Computed values

| formula | space group | functional | result |
|---|---|---|---|
| tetragonal ordered Sn$_{0.25}$Si$_{0.75}$ | P$\bar{4}$m2 | r2SCAN | average volume per atom 23.4 Å3/atom |
| Rb3Sc3PaTe8 | R-3m | r²SCAN+rVV10 | abs(C$_Q$) for Sc 1.67 MHz; highest NQR transition frequency for Sc 0.343 MHz |
| monoclinic PbV$_2$O$_6$ | C2/m | PBEsol | elastic shear modulus 26 GPa; Young modulus 59 GPa |
| orthorhombic Ca$_3$Pd$_3$Zn$_2$ | Cmcm | r2SCAN | free-carrier plasma energy without interband screening 3.89 eV; minimum unscreened plasma energy over polarizations 3.02 eV; lowest-energy plasmon 6.98 eV; quasi-static Q$_{LSPR}$ (−ε$_1$/ε$_2$) at 633 nm 0.80; solar absorptance of an opaque sample 35 %; light transmittance τ$_v$ of a 10 nm layer 39 % |
| monoclinic Na$_3$TlBr$_6$ | P2$_1$/c | r²SCAN+rVV10 | nearest-neighbour Tl–Br distance 2.73 Å; nearest-neighbour Na–Br distance 2.86 Å |
| hexagonal BaPtCu | P$\bar{6}$m2 | r2SCAN | CIE 1976 lightness 71; a* value -2; CIELAB b* (+ yellow, − blue) -2; CIELAB chroma C* 3 |
| cubic Mg$_2$Sn (111) deposited on cubic CsBr (110) | - | r²SCAN+rVV10 with HSE06 band edges | valence band step from the substrate to the film 4.09 eV; conduction band step from the substrate to the film -1.44 eV |
| tetragonal Ra$_2$NiCoS$_4$ | P4mm | r2SCAN | zz component of the Ni electric-field-gradient tensor in its principal axis system 2.18 ×10²¹ V/m²; Ni-site field-gradient asymmetry parameter 0.22; abs(C$_Q$) for Ni 8.54 MHz; highest NQR transition frequency for Ni 4.31 MHz; zz component of the Co electric-field-gradient tensor in its principal axis system -4.69 ×10²¹ V/m²; Co-site field-gradient asymmetry parameter 0.90 |